Calculated properties

Formula, Symmetry, Method, Remark, Result
MgZn3O4, P-43m, WC, -, conventional cell volume (8 atoms) 95.61 Å³
Nb5Ta2, "R-3m, rhombohedral", r²SCAN, -, conventional cell volume (hexagonal axes) 378.4 Å³; number of atoms in the cell 21
Bi2S3Sb2Se2Te, "Cm, monoclinic", PET-OMAD-S+D3(BJ) (machine-learned potential), -, conventional cell volume 491.1 Å³; number of formula units Z 2
AlHfZn, "I4mm, tetragonal", PET-OMat-S (machine-learned potential), -, conventional cell volume 104.2 Å³; number of atoms in the cell 6
AgLa2Zn3, "P-6m2, hexagonal", PET-OMAD-S (machine-learned potential), doubtful: it relaxed to a cell whose proportions differ from the given one's by over 8%, conventional cell volume 128.3 Å³; number of atoms in the cell 6
Fe11HoTi, "Imm2, orthorhombic", PBE, -, conventional cell volume (26 atoms) 336.4 Å³
AgNiF4, P21/c, HSE06, -, conventional cell volume (Z = 2) 153.2 Å³
LiN12Na3, "P422, tetragonal", r²SCAN, -, conventional cell volume 191.5 Å³; number of formula units Z 1
Cu5NiSn2, Amm2, PET-OMat-S (machine-learned potential), -, conventional cell volume (16 atoms) 226.1 Å³; volume per atom 14.13 Å³
NiPtW, "Imm2, orthorhombic", PET-OMat-S (machine-learned potential), -, conventional cell volume (6 atoms) 84.13 Å³
PbSnSTe, R3m, PBE, -, "conventional cell volume (hexagonal axes, 12 atoms) 360.7 Å³"
GaTi2Zn, "P4/mmm, tetragonal", r²SCAN, -, conventional cell volume 61.22 Å³; number of formula units Z 1
LiBeN, P21/c, r²SCAN, -, conventional cell volume 100.8 Å³; number of atoms in the cell 12
InGaSTe, P-3m1, PET-MAD-S 1.6+D3(BJ) (machine-learned potential), -, conventional cell volume (8 atoms) 223.5 Å³
K3STaTe3, "R3m, rhombohedral", r2SCAN+rVV10, -, "conventional cell volume (hexagonal axes, 24 atoms) 863.3 Å³"
AgBO4Zn2, "Pmn21, orthorhombic", HSE06, -, conventional cell volume 169.3 Å³; number of atoms in the cell 16; volume per atom 10.58 Å³
CoMnW, "Imma, orthorhombic", r²SCAN, -, conventional cell volume (Z = 4) 149.6 Å³
Cl6KNaPu, "Cm, monoclinic", PET-OMat-S (machine-learned potential), -, conventional cell volume 597.9 Å³; number of atoms in the cell 18; volume per atom 33.22 Å³
rock-salt yttrium monoarsenide, -, rev-vdW-DF2, -, conventional cell volume (8 atoms) 196.4 Å³
MoS4Zr, "Cmmm, orthorhombic", r²SCAN, -, conventional cell volume (Z = 2) 252.0 Å³
Br12Ca7Te, "R-3, rhombohedral", r2SCAN+rVV10, -, conventional cell volume (hexagonal axes) 2028 Å³; number of formula units Z 3; volume per atom 33.80 Å³
HgMg2STe2, "Imm2, orthorhombic", HISS, -, conventional cell volume (12 atoms) 361.7 Å³
K2NbO6Ta, "Fm-3m, cubic", PBEsol, -, conventional cell volume 506.6 Å³; number of formula units Z 4
GaInSb4, "Cmc21, orthorhombic", r2SCAN+rVV10, -, conventional cell volume (24 atoms) 795.1 Å³
SrGeTe2, R-3m, PET-MAD-S 1.6 (machine-learned potential), -, "conventional cell volume (hexagonal axes, Z = 3) 387.6 Å³"
HfIr2Mg, "Immm, orthorhombic", r²SCAN, -, conventional cell volume 127.8 Å³; number of formula units Z 2; volume per atom 15.98 Å³
B2LaO6Y, "Pmc21, orthorhombic", r²SCAN, -, conventional cell volume (20 atoms) 239.0 Å³
Fe3GaSc2, "R-3m, rhombohedral", r²SCAN, -, conventional cell volume (hexagonal axes) 273.4 Å³; number of formula units Z 3
TaNi2Cu, I-4m2, LDA, -, conventional cell volume (8 atoms) 95.64 Å³
MoBeB, Pmmm, r²SCAN, -, conventional cell volume (Z = 2) 55.74 Å³; volume per atom 9.290 Å³
Ti2AlN, R-3m, PET-OMat-S (machine-learned potential), -, conventional cell volume (hexagonal axes) 160.6 Å³; number of atoms in the cell 12; volume per atom 13.38 Å³
Bi8Ca8MoSe32Y7, "C2/m, monoclinic", HSEsol, -, conventional cell volume 3130 Å³; number of atoms in the cell 112